{"formula": "MgNiO2", "sg": "Pmmm", "xc": "GGA-PBEsol", "unit-cell volume [Å³]": 35.84, "number of atoms in the cell": 4, "volume per atom [Å³]": 8.961}